Computed values

r2SCAN meta-GGA gives Ag8In2Ga3 (P2/m) a Bader volume averaged over Ag sites of 18.9 Å3, a Bader volume averaged over In sites of 20.2 Å3 and a Bader volume averaged over Ga sites of 16.2 Å3.
r2SCAN meta-GGA gives Sr2Mg12Al7 (P-3) a Bader volume averaged over Sr sites of 20.3 Å3, a Bader volume averaged over Mg sites of 8.9 Å3 and a Bader volume averaged over Al sites of 46.4 Å3.
r2SCAN+U predicts that AlCrSbO6 (P42nm) has a Bader volume averaged over Al sites of 3.2 Å3, a Bader volume averaged over Cr sites of 6.8 Å3, a Bader volume averaged over Sb sites of 8.8 Å3 and a Bader volume averaged over O sites of 11.8 Å3.
r2SCAN+U predicts that Y2Ni2O7 (Fd-3m) has a Bader volume averaged over Y sites of 11.6 Å3, a Bader volume averaged over Ni sites of 7.0 Å3 and a Bader volume averaged over O sites of 11.6 Å3.